rhombohedral B2 Ca1 Fe2 O7 (R-3c, no. 167) | r²SCAN | net magnetic moment per formula unit: 0.00 μB
cubic Cd3 Hg1 S4 (P-43m, no. 215) | r2SCAN+rVV10 | net magnetic moment per formula unit: 0.00 μB
CaB2 (P6/mmm) | r²SCAN | net magnetic moment per formula unit: 0.00 μB
hexagonal B1 La1 N2 (P-6, no. 174) | r²SCAN | net magnetic moment per formula unit: 0.00 μB
Magnéli phase V5O9 (P-1) | HSEsol | net magnetic moment per formula unit: 7.0 μB
monoclinic Cr2 Fe1 Na1 O8 (C2/m, no. 12) | B3PW91 (remark: other calculations of this phase find no net moment) | net magnetic moment per formula unit: 5.00 μB
rhombohedral Ba11 O33 Sb6 Zr5 (R3m, no. 160) | r²SCAN | net magnetic moment per formula unit: 0.00 μB
monoclinic Ca1 O5 Se2 (C2/c, no. 15) | r²SCAN | net magnetic moment per formula unit: 0.00 μB
Fe2RuIn3 (P4/mmm) | AM05 (remark: another spin order may be lower) | net magnetic moment per formula unit: 3.97 μB
hexagonal Na1 O2 Ta1 (P63/mmc, no. 194) | HSE | net magnetic moment per formula unit: 0.00 μB
Gd2AlGe2 (C2/c) | r²SCAN | net magnetic moment per formula unit: 14.87 μB
tetragonal Fe2 Mn1 Pt5 (I4/mmm, no. 139) | BLYP (remark: not the ground state) | net magnetic moment per formula unit: 11.54 μB